Crystal	Symmetry	Theory	Result
La2AsTe	R-3m, rhombohedral	r²SCAN+rVV10	volume of the conventional unit cell (hexagonal axes, 12 atoms) 378.6 Å³
AgInSn2S4	C2/m, monoclinic	r²SCAN+rVV10	volume of the conventional unit cell (Z = 2) 364.5 Å³; volume per atom 22.78 Å³
Ru2RhAl4	R-3m, rhombohedral	DFT-PBEsol	volume of the conventional unit cell (hexagonal axes) 305.8 Å³; number of formula units Z 3; volume per atom 14.56 Å³
Cs2MgSn	Cmcm, orthorhombic	DFT-r2SCAN	volume of the conventional unit cell (16 atoms) 769.0 Å³; volume per atom 48.06 Å³